DFT results

crystal & space group & system & functional & remark & result \\
\hline
Cu3AlTe4 & #215 & - & r²SCAN & - & optical reflectivity R at 450 nm 20 %; optical reflectivity R at 550 nm 12 %; optical reflectivity R at 633 nm 4 %; optical reflectivity R at 650 nm 4 % \\
MgCN2 & #166 & N vacancy (VN) & DD-RSH-CAM & - & (+/0) level relative to the valence band maximum 5.09 eV; (+/0) level's depth below the conduction band minimum 1.65 eV \\
MoTa3 & #71 & under an applied pressure of 8 GPa & r²SCAN & - & calculated bandgap 0.00 eV \\
CsKSnS3 & C2/m & - & r²SCAN+rVV10 & - & electron DOS effective mass 1.1 m₀; effective DOS Nc (T = 300 K) 3e+19 cm⁻³; energy separation to the next conduction band 0.10 eV; mh* 2.4 m₀; density-of-states mass md* for holes 4.0 m₀; hole effective density of states (Nv) at 300 K 2e+20 cm⁻³ \\
Cu2In2Te3S & #5 & Te vacancy (VTe), 2a site at x = 0, y = 0.76, z = 0, growth conditions giving the lowest defect formation energy & r²SCAN+rVV10 with HSE06 band edges & - & energy of defect formation with the Fermi level at the gap centre 1.44 eV \\
Nd2MoTe4O14 & #2 & - & r²SCAN & 4f levels left out & E_above_hull 5 meV per atom; crystal density 5.49 g cm⁻³; formation energy with SOC -1.986 eV per atom \\
ZrW2O8 & C2/m & - & r²SCAN+rVV10 & - & rms vibrational amplitude of O in the a direction at 298 K 0.111 Å; root mean square displacement (RMSD) of O along the crystallographic b axis at 298 K 0.112 Å; root-mean-square displacement of oxygen along the c axis at 298 K 0.122 Å \\
Mg2Rh4Ga3 & C2/m & - & r²SCAN & - & imaginary part of the interband dielectric function at 3 eV 11; imaginary part of the interband dielectric function at 5 eV 7.7 \\